{"formula": "TaP", "sg": "P-6m2", "xc": "LDA", "volume of the conventional unit cell (2 atoms) [Å³]": 30.44, "volume per atom [Å³]": 15.22}
{"formula": "Zn3In2O6", "sg": "R3m", "xc": "SevenNet-l3i5 (machine-learned potential)", "volume of the conventional unit cell (hexagonal axes) [Å³]": 439.0, "number of formula units Z": 3, "volume per atom [Å³]": 13.30}